{"compound": "Cd3Al3Sb2AsSe3", "space_group": "Cm", "method": "DFT (PBEsol)", "enthalpy of formation [eV/atom]": -0.42}